Calculations on C4H3AgN2O [P21/c] with r2SCAN+rVV10 yield a calculated smallest valence-to-conduction band separation at the same k-point of 2.99 eV.
Calculations on La6Rh2O [P21/c] with r²SCAN yield an avg. Bader charge (La) of 0.92 e, an avg. Bader charge (Rh) of -2.03 e and an avg. Bader charge (O) of -1.44 e.
With r2SCAN+rVV10 and r2SCAN, we obtain for trigonal ordered Mg0.5Zn0.5Se [P3m1] (remark: signs depend on the cell's orientation) a piezoelectric modulus e15 of 0.14 C/m2, a piezoelectric modulus e22 of 0.15 C/m2, a piezoelectric modulus e31 of 0.14 C/m2 and a piezoelectric modulus e33 of -0.24 C/m2.
With r²SCAN, we obtain for tetragonal Cd2 Co1 V1 [P4/mmm] a magnetization M of 0.42 Bohr magnetons per atom.
With r2SCAN with HSE06 band edges, we obtain for a vanadium vacancy defect in orthorhombic Ca2 Cl1 O4 V1 [Pbcm] (remark: further charges may be stable) a no. of unpaired electrons for defect charge +2 of 1, a no. of unpaired electrons for defect charge +1 of 0.00, a no. of unpaired electrons for defect charge 0 of 1, a no. of unpaired electrons for defect charge -1 of 0.00, a no. of unpaired electrons for defect charge -2 of 1 and a no. of unpaired electrons for defect charge -3 of 0.00.
With r²SCAN, we obtain for tetragonal Ga2 Ir2 Sc1 [P4/mbm] a shortest Ir–Ga bond length of 2.53 Å and a smallest scandium–scandium separation d_min of 2.86 Å.
Calculations on triclinic Al4 Ga5 Zn2 [P-1] with r²SCAN yield a 450 nm reflectance of 92 %, a 550 nm reflectance of 92 %, a 633 nm reflectance of 92 % and a 650 nm reflectance of 92 %.
Calculations on a C substitutional on Bi in monoclinic Bi1 Ca2 F1 [P21/c] with r2SCAN+rVV10 with HSE06 band edges (remark: further charges may be stable) yield a PL FWHM (300 K, electron capture, initial charge 0) of 0.35 eV.
Calculations on interstitial H in AsO2 [Pnma] with HSE06 yield a transition level (−/+) above Ev of 3.07 eV and a transition level (−/+) below Ec of 2.46 eV.
Calculations on orpiment (As2S3) (-3.6% uniaxial strain along [001]) with evGW0@r2SCAN yield a calculated minimum direct band gap of 3.216 eV. In experiments on unstrained As2S3 (phase not stated), the smallest direct gap is 2.9 eV (single crystal, optical absorption and reflectivity).
Calculations on tetragonal Ag2 Cu1 N1 Te4 [P-42c] with HSEsol yield a calculated bandgap of 0.00 eV.
Calculations on orthorhombic Nb1 O8 Rb1 V2 [Pnma] with r2SCAN shifted to the HSE06 gap yield a long-wavelength refractive index of 2.04, an electronic contribution to the dielectric constant of 4.16, a real refractive index (589 nm) of 2.12, a long-wavelength refractive-index anisotropy of 0.022, a birefringence at 589 nm of 0.016 and an Abbe number of 18.